{"compound": "cubic GaNiPtRh", "space_group": "F-43m", "method": "PBEsol+DMFT", "Sommerfeld coefficient [mJ/(mol K²)]": 29.540}
{"compound": "rhombohedral NiCu2Ru5", "space_group": "R-3m", "method": "PBEsol+DMFT", "Sommerfeld coefficient [mJ/(mol K²)]": 39.920}
{"compound": "orthorhombic AgCoFeV", "space_group": "Pmmm", "method": "PBEsol+DMFT", "Sommerfeld coefficient [mJ/(mol K²)]": 32.168}
{"compound": "tetragonal Ga5CoFe4", "space_group": "P4/mmm", "method": "PBEsol+DMFT", "Sommerfeld coefficient [mJ/(mol K²)]": 54.75}